LiNa₃Te₆U₂ in C2/m, no. 12 by r2SCAN+rVV10 -> mean Bader charge (Na) 0.85 e, mean Bader charge (Li) 0.91 e, mean Bader charge (U) 1.77 e, mean Bader charge (Te) -1.17 e
P63mc AlN(11-20) on Pnnm RuAs2(010) by r2SCAN+rVV10 with HSE06 band edges -> valence offset (film less substrate) -1.85 eV, conduction offset (film less substrate) 2.79 eV
CdMg₂Se₂Te in Cmc2₁, no. 36 by r2SCAN+rVV10 -> electrons per atom (filled shells, Cd 4d) 10, band centre from the valence band top (filled shells, Cd 4d) -7.63 eV, electrons per atom (filled shells, Te 5s) 1.9, band centre from the valence band top (filled shells, Te 5s) -10.03 eV, electrons per atom (filled shells, Te 5p) 5.2, band centre from the valence band top (filled shells, Te 5p) -1.23 eV
Fe₅Ga₂Si in I4/mmm, no. 139 by r2SCAN (remark: metallic, and in good metals electrons carry most of the heat) -> bulk over shear modulus 2.11, longitudinal sound speed 5.77 km/s, transverse sound speed 3.11 km/s, mean sound speed 3.47 km/s, Debye temperature 448 K, minimum lattice thermal conductivity 1.3 W/(m K)
KO₂Sb in C2/c, no. 15, valence-band holes by HSE06 + SOC -> Seebeck coefficient at 900 K (doping 1e+18 per cm³) 790 μV/K, Seebeck coefficient at 900 K (doping 1e+19 per cm³) 591 μV/K, Seebeck coefficient at 900 K (doping 1e+20 per cm³) 393 μV/K, Seebeck coefficient at 900 K (doping 1e+21 per cm³) 196 μV/K
rhombohedral ErFO, mobile electrons by r2SCAN + SOC -> Seebeck coefficient at 600 K (doping 1e+18 per cm³) -725 μV/K, Seebeck coefficient at 600 K (doping 1e+19 per cm³) -526 μV/K, Seebeck coefficient at 600 K (doping 1e+20 per cm³) -328 μV/K, Seebeck coefficient at 600 K (doping 1e+21 per cm³) -133 μV/K
P63/mmc Ho(10-10) on F-43m ZnS(100) by r2SCAN+rVV10 with HSE06 band edges (remark: this method failed a lab check: a barrier's change between two metals on one substrate; 4f levels left out) -> electron barrier 1.39 eV, hole barrier 2.01 eV
AuCa₂NRu in P4/mmm, no. 123 by r2SCAN -> states at the Fermi level per eV per atom of its element (Ca 3d) 0.23, states at the Fermi level per eV per atom of its element (Ru 4d) 0.69, states at the Fermi level per eV per atom of its element (Au 5d) 0.044, states at the Fermi level per eV per atom of its element (N 2p) 0.18
Rh₂RuSc₄Sn in R3̄m, no. 166 by r2SCAN -> mean Bader charge (Sc) 1.52 e, mean Bader charge (Ru) -1.62 e, mean Bader charge (Rh) -1.66 e, mean Bader charge (Sn) -1.14 e
Co₄Cu in I4/m, no. 87 by PET-OMat-S (machine-learned potential) -> elastic constant C44 121.0 GPa, Poisson's ratio (Hill average) 0.309, longitudinal speed of sound in a polycrystal 5.605 km/s, transverse speed of sound in a polycrystal 2.945 km/s, elastic Debye temperature 440.5 K
C₂₀H₃₆N₄O₁₀ in P1̄, no. 2 by r2SCAN+rVV10 -> electrons per atom (filled shells, C 2p) 2.7, band centre from the valence band top (filled shells, C 2p) -4.46 eV, electrons per atom (filled shells, H 1s) 0.6, band centre from the valence band top (filled shells, H 1s) -5.10 eV, electrons per atom (filled shells, O 2p) 4.8, band centre from the valence band top (filled shells, O 2p) -2.89 eV
Imma Zn2SnO4(101) [spinel (111)] on Fm-3m HfO2(111) by r2SCAN+rVV10 -> shortest distance across 1.85 Å